Simulation summary

| formula | symmetry | method | result |
|---|---|---|---|
| AlNi₆Ge | P4/mmm | r²SCAN | single-crystal elastic constant C11 368 GPa; single-crystal elastic constant C12 99.1 GPa; single-crystal elastic constant C13 162 GPa; single-crystal elastic constant C33 306 GPa; single-crystal elastic constant C44 133 GPa; single-crystal elastic constant C66 71.0 GPa |
| Pt₄Pd₂Mg₂B | I4/mmm | r²SCAN | single-crystal elastic constant C11 307 GPa; single-crystal elastic constant C12 132 GPa; single-crystal elastic constant C13 139 GPa; single-crystal elastic constant C33 247 GPa; single-crystal elastic constant C44 60.6 GPa; single-crystal elastic constant C66 45.7 GPa |
| C₁₃H₁₁NO₅ | P1̄ | r2SCAN+rVV10 | single-crystal elastic constant C11 16.9 GPa; single-crystal elastic constant C12 5.8 GPa; single-crystal elastic constant C13 9.7 GPa; single-crystal elastic constant C22 67.2 GPa; single-crystal elastic constant C23 4.1 GPa; single-crystal elastic constant C33 43.6 GPa |
| GaSr₂SbP | P2₁/m | r2SCAN+rVV10 | single-crystal elastic constant C11 57.3 GPa; single-crystal elastic constant C12 22.2 GPa; single-crystal elastic constant C13 20.2 GPa; single-crystal elastic constant C22 72.5 GPa; single-crystal elastic constant C23 29.7 GPa; single-crystal elastic constant C33 53.3 GPa |
| AgZr₄Si₄ | C2/m | r²SCAN | single-crystal elastic constant C11 299 GPa; single-crystal elastic constant C12 85.8 GPa; single-crystal elastic constant C13 63.0 GPa; single-crystal elastic constant C22 236 GPa; single-crystal elastic constant C23 102 GPa; single-crystal elastic constant C33 267 GPa |
| ScCuS₂ | C2/m | r²SCAN | single-crystal elastic constant C46 -11.4 GPa |
| Sc3AlO | Pm-3m | r²SCAN | single-crystal elastic constant C11 195 GPa; single-crystal elastic constant C12 66.8 GPa; single-crystal elastic constant C44 75.1 GPa |
| La2Pt6Sn | C2/m | r²SCAN | single-crystal elastic constant C46 -3.2 GPa |
| Mg4Pd2PtAg | R-3m | r²SCAN | single-crystal elastic constant C11 167 GPa; single-crystal elastic constant C12 76.5 GPa; single-crystal elastic constant C13 57.7 GPa; single-crystal elastic constant C33 182 GPa; single-crystal elastic constant C44 26.3 GPa; single-crystal elastic constant C14 -24.1 GPa |
| wurtzite-stannite CdCu₂SiSe₄ | - | r²SCAN | single-crystal elastic constant C11 103 GPa; single-crystal elastic constant C12 52.5 GPa; single-crystal elastic constant C13 43.8 GPa; single-crystal elastic constant C22 97.6 GPa; single-crystal elastic constant C23 40.6 GPa; single-crystal elastic constant C33 125 GPa |
| Sr2AlSiP | P21/m | r2SCAN+rVV10 | single-crystal elastic constant C46 -1.1 GPa |
| PtY₆As₂Se₃ | C2/m | r²SCAN | single-crystal elastic constant C46 -8.5 GPa |